Computed values

C6H4CuN6O2 (#11) was studied in r²SCAN+rVV10, where its vibrational free energy (50 K) equals 172 meV/atom, its vibrational free energy (100 K) equals 170 meV/atom, its vibrational free energy (200 K) equals 164 meV/atom, its vibrational free energy (298 K) equals 153 meV/atom, its vibrational free energy (600 K) equals 99 meV/atom and its vibrational free energy (1000 K) equals -14 meV/atom. Within r²SCAN, Sc4In2O9 (P-3c1) is found to have a vibrational free energy (50 K) of 65 meV/atom, a vibrational free energy (100 K) of 64 meV/atom, a vibrational free energy (200 K) of 57 meV/atom, a vibrational free energy (298 K) of 42 meV/atom, a vibrational free energy (600 K) of -40 meV/atom and a vibrational free energy (1000 K) of -204 meV/atom. Within r²SCAN+rVV10, SrCaAuSb (F-43m) is found to have a vibrational free energy (50 K) of 15 meV/atom, a vibrational free energy (100 K) of 6 meV/atom, a vibrational free energy (200 K) of -27 meV/atom, a vibrational free energy (298 K) of -72 meV/atom, a vibrational free energy (600 K) of -255 meV/atom and a vibrational free energy (1000 K) of -557 meV/atom. Within r²SCAN, MnP-type palladium monosilicide (#62) is found to have a vibrational free energy (50 K) of 38 meV/atom, a vibrational free energy (100 K) of 36 meV/atom, a vibrational free energy (200 K) of 21 meV/atom, a vibrational free energy (298 K) of -5 meV/atom, a vibrational free energy (600 K) of -123 meV/atom and a vibrational free energy (1000 K) of -340 meV/atom.